Calculated properties

rev-vdW-DF2 gives BiInCsH in P3m1 a unit cell volume (4 atoms) of 132.7 Å³.

r2SCAN+rVV10 gives C19H16ClNO3 in P21 a unit-cell volume of 786.4 Å³ and a number of atoms in the cell of 80.

SOGGA predicts that SnHfSc in P4/nmm has a cell volume V (Z = 2) of 134.8 Å³.

PBEsol gives AlCsSeS in Ama2 a volume of the conventional unit cell (16 atoms) of 560.2 Å³ and a volume per atom of 35.02 Å³.

PET-OMat-S (machine-learned potential) predicts that Y4Sb3Bi in Fmmm has a volume of the conventional unit cell of 971.8 Å³ and a number of formula units Z of 4.

r2SCAN+U predicts that Pu3Cl3F5 in P-62m has a unit-cell volume (11 atoms) of 259.1 Å³.

rVV10 gives SnPbSe₂Te in R3m a cell volume V (hexagonal axes, 15 atoms) of 452.4 Å³.

PET-OMat-S (machine-learned potential) gives Mn₂NpSi₂ in I4/mmm (remark: doubtful: it relaxed to a cell whose proportions differ from the given one's by over 8%) a unit-cell volume of 151.1 Å³ and a number of atoms in the cell of 10.

PBEsol predicts that LaY4Co4 in Immm has a volume of the conventional unit cell (18 atoms) of 376.9 Å³.

r²SCAN predicts that Ti4TaAl3 in P4/mmm has a volume of the conventional unit cell (Z = 1) of 131.3 Å³.

HSE06 predicts that Ca3MgGe2Te2O14 in C2/m has a cell volume (Z = 2) of 504.2 Å³.

PBE gives Ga₂Hf in I4₁/amd a unit cell volume of 423.6 Å³ and a number of formula units Z of 8.

r²SCAN predicts that CrMn₃₁N₃₂ in I4/mmm has a cell volume of 1176 Å³, a number of formula units Z of 2 and a volume per atom of 9.190 Å³.

r2SCAN+rVV10 predicts that WNb₃Se₈ in P6₃/mmc has a unit cell volume (24 atoms) of 517.9 Å³.

HSE06 predicts that V₂MgCeO₈ in C2/m has a volume of the conventional unit cell of 331.0 Å³ and a number of formula units Z of 2.

PET-OMat-S (machine-learned potential) predicts that Ga₄YCsH₄ in P2/m has a unit cell volume of 168.1 Å³ and a number of atoms in the cell of 10.